First-principles data

r2SCAN with HSE06 band edges gives a substitutional Ta dopant in Ge (at the chemical potential limit most favorable to the defect) (remark: further charges may be stable) an E_f(q = +1, EF = E_VBM) of 4.05 eV and an E_f(q = -2, EF = E_VBM) of 5.65 eV.
r2SCAN+D3(BJ) gives C10H10Br4N2Zn in P21/c an average distance from the Br site to the atoms in its nearest-neighbour shell of 2.538 angstrom.